YAlSe3 in Pm (at T = 600 K) was studied in r2SCAN+rVV10, where its κ_lat (a axis) equals 0.48 W/m·K, its lattice contribution to the b-axis thermal conductivity equals 1.6 W/m·K and its lattice thermal conductivity along the c axis equals 0.63 W/m·K. BaZrN2 in P4/nmm (at T = 600 K) was studied in r²SCAN, where its lattice thermal conductivity (kL) equals 2.5 W/m·K, its kL (no isotope scattering) equals 2.6 W/m·K, its lattice thermal conductivity κL for 100 nm grains equals 2.2 W/m·K, its lattice thermal diffusivity (D_lat) equals 1.2 mm²/s, its volumetric heat capacity at constant volume equals 2.14 MJ/(m³ K) and its heat-capacity-weighted mean anharmonic linewidth relative to frequency (%) equals 4.8. cubic perovskite cesium cadmium fluoride (at T = 300 K) was studied in r²SCAN, where its lattice thermal conductivity (kL) equals 2.0 W/m·K, its kL (no isotope scattering) equals 2.1 W/m·K, its lattice thermal conductivity κL for 100 nm grains equals 1.8 W/m·K, its lattice thermal diffusivity (D_lat) equals 0.96 mm²/s, its volumetric heat capacity at constant volume equals 2.14 MJ/(m³ K) and its heat-capacity-weighted mean anharmonic linewidth relative to frequency (%) equals 5.8. sodium hexafluorostannate (Na2SnF6) in P42/mnm (at T = 300 K) was studied in r²SCAN, where its κ_lat (a axis) equals 2.1 W/m·K, its lattice contribution to the b-axis thermal conductivity equals 2.1 W/m·K and its lattice thermal conductivity along the c axis equals 1.8 W/m·K.